First-principles data

1. Mn3Co2O8 (No. 31): PBEsol+DMFT at 600 K share of one kind of magnetic ion in the states at the poorer edge of the gap by DMFT 28 %, mean lasting moment of the Co atoms by DMFT 2.83 μB